Simulation summary

crystal, symmetry, case, functional, remark, result, expt.
tetragonal NiSr2TeO6, I4/m, -, r2SCAN+rVV10, not the ground state, maximum site-projected spin moment 1.696 μ_B, -
monoclinic YSiS3, P21/c, -, r2SCAN, -, C11 90.5 GPa; C12 40.5 GPa; C13 34.4 GPa; C22 105 GPa; C23 50.6 GPa; C33 60.8 GPa, -
tetragonal TiPbO3, P4mm, -, r2SCAN, -, high-frequency dielectric constant 5.94; lattice contribution to the static dielectric constant 34.2; RI 2.44; birefringence 0.065; sub-gap reflectivity R 0.175; electronic polarizability 9.83 Å³ per formula unit, "electronic permittivity 7 (300 K), refractive index 2.668 (ceramic, at 633 nm)"
Be5Te3Se2, I-4m2, interstitial Te, r2SCAN with HSE06 band edges, further charges may be stable, (+2/0) level relative to the valence band maximum 0.22 eV; (+2/0) level's depth below the conduction band minimum 2.44 eV, -
alpha-LaSc3B4O12, -, -, r2SCAN, -, high-frequency dielectric constant 3.50; lattice contribution to the static dielectric constant 11.1; RI 1.87; birefringence 0.088; sub-gap reflectivity R 0.092; electronic polarizability 24.2 Å³ per formula unit, "LaSc3B4O12 (phase not stated): refractive index 1.828 (single crystal, at 1000 nm, along z)"
orthorhombic Mg3HgTe2Se2, Cmm2, -, r2SCAN, -, average distance d_avg from Te to the 4 nearest atoms 2.781 Å, -
tetragonal palladium copper phosphide (Pd5CuP), P4/mmm, -, r2SCAN, -, interband contribution to ε2 at 0.5 eV 47; interband contribution to ε2 at 0.75 eV 40; interband contribution to ε2 at 1 eV 35; interband contribution to ε2 at 1.25 eV 35; interband contribution to ε2 at 1.5 eV 25; interband contribution to ε2 at 2 eV 15, -
tetragonal strontium nickel ruthenium boride (SrNiRuB2), I-4m2, -, r2SCAN, -, partial DOS of Sr 4d states at EF per eV and Sr atom 0.12; partial DOS of Ni 3d states at EF per eV and Ni atom 0.12; partial DOS of Ru 4d states at EF per eV and Ru atom 0.10; partial DOS of B 2p states at EF per eV and B atom 0.11, -
orthorhombic zirconium gallium oxide (Zr3GaO), Cmcm, (010) surface, r2SCAN+rVV10, -, work function Φ 3.6 eV, -
monoclinic K2FrI2Br, Cm, -, r2SCAN, -, average distance d_avg from Br to the 6 nearest atoms 3.512 Å, -
La3SnN, Imm2, -, BLYP, doubtful: it relaxed to a cell whose proportions differ from the given one's by over 8%, E_form -0.9 eV per atom, -
orthorhombic intermetallic Ti4RhCu, Cmmm, -, r2SCAN, -, "ωp 2.87 eV; rms Fermi velocity ⟨v_F²⟩^(1/2) 3.27 ×10⁵ m/s; figure of merit ρ0λ 20.8 ×10⁻¹⁶ Ω m²; ħω_p,min 2.84 eV; maximum Drude plasma frequency 2.90 eV; ρλ along the most favorable axis 19.8 ×10⁻¹⁶ Ω m²", -